orthorhombic ReWB in Fmmm by isotropic Eliashberg theory in PBEsol => isotropic Migdal–Eliashberg critical temperature 7.1 K
trigonal Lu$_{2}$CI$_{2}$ in P$\bar{3}$m1 by r²SCAN+D4 with independent particles and r²SCAN+D4's gap => IPA optical dielectric constant 8.38, spread in the absorption edge across light polarizations 0.21 eV
orthorhombic EuICl in Pnma by r²SCAN+rVV10 => maximum on-site magnetic moment 6.89 μB, saturation magnetization 0.92 T, min(E$_{non}$-FM) − E$_{FM}$ 2 meV per magnetic atom
cubic Pd$_{2}$Na in Fd$\bar{3}$m by DFT-r2SCAN => density 7.37 g/cm3, energy relative to competing phases -66 meV/atom, cohesive energy E$_{c}$ 3.27 eV/atom, DOS at E$_{F}$ 0.50 per eV per atom
wolframite-type magnesium tungsten oxide in P2/c, under biaxial strain of +1.6% in the (100) plane by DFT-PBEsol => strain energy 3.985 meV/atom, mean in-plane stress σ$_{∥}$ (positive = tensile) 3.878 GPa
tetragonal TiWO$_{10}$P$_{2}$ in P4/n by r²SCAN+rVV10 => formation enthalpy -2.60 eV/atom
rhombohedral ordered Hf$_{0.5}$Zr$_{0.5}$N in R3m by DFT-PBEsol => ρ$_{0λ}$ averaged over transport directions 12.53 10⁻¹⁶ Ω m², bulk resistivity × MFP, basal plane 12.52 10⁻¹⁶ Ω m², out-of-plane (c-axis) ρλ product 12.55 10⁻¹⁶ Ω m², VRH Poisson's ratio 0.316, polycrystalline longitudinal sound velocity 6.054 km/s, isotropic aggregate V$_{S}$ 3.142 km/s
trigonal Sn$_{2}$Cu$_{2}$ThSr in P$\bar{3}$m1 by HSE06 with spin-orbit coupling => HSE06+SOC band gap 0.00 eV, E$_{inv}$ (HSE06, negative for inverted bands) -0.30 eV, topological energy gap from the HSE06 hybrid functional 0.00 eV